{"compound": "CsScCl3", "space_group": "P63/mmc, #194", "system": "(11-20) surface, terminated by half a layer of Cl over CsScCl", "method": "r2SCAN+rVV10", "average surface stress (fxx + fyy)/2 (positive in tension) [N/m]": -0.1}